- ScPtP (Pnma): DFT (r2SCAN) DOS(EF) 0.054 per eV per atom
- Zr2IrPd (P21/m): DFT (r2SCAN) DOS(EF) 0.72 per eV per atom
- Ca3NiIn3Si2 (P-62m): DFT (r2SCAN) DOS(EF) 0.27 per eV per atom
- Hf3ZrZn8 (P3m1): DFT (r2SCAN) DOS(EF) 0.41 per eV per atom
- ScTa2Fe9 (R-3m): DFT (r2SCAN) DOS(EF) 0.47 per eV per atom
- La2Pd6SiB (R-3m): DFT (r2SCAN) DOS(EF) 0.69 per eV per atom
- YNi5Sn2 (Immm): DFT (r2SCAN) DOS(EF) 0.81 per eV per atom
- Ba5MgAg4 (P4/mmm): DFT (r2SCAN) DOS(EF) 0.92 per eV per atom